Calculations on VPtAl (F-43m) with DFT-PBEsol yield a highest phonon frequency at q = 0 for the cell used in the calculation of 351.6 cm⁻¹.

Calculations on Ag2ZnSiSTe3 (Cm) with DFT-HSE06 yield a highest phonon frequency at q = 0 for the cell used in the calculation of 452.1 cm⁻¹.

With DFT-HSE06, we obtain for Mg2PbSe2S (C2/m) a highest phonon frequency at q = 0 for the cell used in the calculation of 311.9 cm⁻¹ and an energy of mixing ΔE_mix (reference states: Mg2PbS3 and Mg2PbSe3, both in space group P-3m1) of 4.112 meV/atom.

Calculations on Zn2Sn2SbP3 (C2) with DFT (LDA) yield a highest phonon frequency at q = 0 for the cell used in the calculation of 343.2 cm⁻¹ and an energy of mixing ΔE_mix (reference states: ZnSnP2 and ZnSnSb2, both in space group I-42d) of 29.10 meV/atom.